Computed values

DFT (r2SCAN) gives Ni3Pt2B2 (space group C2/m, #12) an energy of formation of -0.24 eV/atom. DFT (r2SCAN) gives AuCo5S8 (space group F-43m, #216) an energy of formation of -0.46 eV/atom. DFT (LDA) gives InAsS (space group P2_1/m, #11) a volume of 20.6 Å³/atom. DFT (r2SCAN) gives SnGa5Sr3Ba2 (space group P-6m2, #187) a reflectance (450 nm) of 47 %, a reflectance (550 nm) of 55 %, a reflectance (633 nm) of 49 % and a reflectance (650 nm) of 50 %. DFT (r2SCAN) predicts that VSiO4 (space group I4_1/amd, #141) has a net moment of 0.00 μB/atom. r2SCAN+rVV10 predicts that the (10-12) surface of HoAl3Cl12 (space group P3112) (remark: perhaps lowered by a distortion) has a surface energy of 0.17 J/m2. PET-OMAD-S (machine-learned potential) gives Ti5Ge (space group Cmmm, #65) an energy of formation of -0.30 eV/atom. r2SCAN+rVV10 gives Fr2AgCmBr6 (space group Fm-3m, #225) a field gradient Vzz (Fr) of 0.00 ×10²¹ V/m², a field gradient Vzz (Ag) of 0.00 ×10²¹ V/m², a field gradient Vzz (Cm) of 0.00 ×10²¹ V/m², a field gradient Vzz (Br) of 12.5 ×10²¹ V/m², a field gradient's asymmetry (Br) of 0.00 and a quadrupole coupling size (Br) of 93.1 MHz.